We ran PBEsol+D3(BJ) on B2PAs [Pmc21] and found that its unit cell volume is 98.20 Å³, its number of formula units Z is 2 and its volume per atom is 12.27 Å³.
When Al6 Co1 Cu1 Mo1 [I4mm] is calculated with DFT-LDA, the unit cell volume is 282.9 Å³, the number of formula units Z is 2 and the volume per atom is 15.72 Å³.
We ran PET-OMat-S (machine-learned potential) on Cs2HfCl6 (cesium hexachlorohafnate) [Fm-3m] and found that its cell volume V is 1241 Å³ and its number of atoms in the cell is 36.
When Co2 Ga4 Tc1 [R-3m] is calculated with r²SCAN, the unit cell volume (hexagonal axes) is 287.9 Å³, the number of atoms in the cell is 21 and the volume per atom is 13.71 Å³.
We ran DFT-LDA on Al3 Co1 [Pm-3m] and found that its volume of the conventional unit cell (Z = 1) is 51.86 Å³ and its volume per atom is 12.97 Å³.
We ran rev-vdW-DF2 on C4 Nb1 Zr3 [Pm-3m] and found that its conventional cell volume is 99.53 Å³ and its number of formula units Z is 1.
We ran DFT-LDA on Br1 Cs1 I2 Sn1 [P4/mmm] and found that its unit cell volume is 208.0 Å³ and its number of atoms in the cell is 5.
We ran r²SCAN on K5 Na1 O3 [C2/m] and found that its cell volume V (Z = 4) is 844.9 Å³.
When LiGaS2 (lithium gallium sulfide) [Pna2_1] is calculated with r2SCAN+rVV10, the conventional cell volume is 316.5 Å³ and the number of atoms in the cell is 16.
When In1 P2 Zn2 [I4/mmm] is calculated with r2SCAN-L, the volume of the conventional unit cell is 200.8 Å³ and the number of atoms in the cell is 10.
We ran r²SCAN on Hf2Sb3Te [Cm] and found that its volume of the conventional unit cell (Z = 2) is 299.0 Å³.
When C4 Ti1 V3 [Pmm2] is calculated with GGA-PBEsol, the unit cell volume is 92.10 Å³, the number of atoms in the cell is 8 and the volume per atom is 11.51 Å³.
We ran GGA-PBEsol on K2Na7Ti3AlAs8 [C2] and found that its unit cell volume (42 atoms) is 1080 Å³.
We ran DFT-LDA on MoOBr2I2 [C2/m] and found that its cell volume V is 309.3 Å³ and its number of formula units Z is 2.
When I1 O2 Pb1 Sb1 [P2_1/m] is calculated with SevenNet-0+D3(BJ) (machine-learned potential) (remark: doubtful: it relaxed to a cell whose proportions differ from the given one's by over 8%), the unit cell volume (10 atoms) is 233.6 Å³ and the volume per atom is 23.36 Å³.
When Al1 O1 Sb6 Zr10 [P-31m] is calculated with r²SCAN, the cell volume (Z = 1) is 372.1 Å³.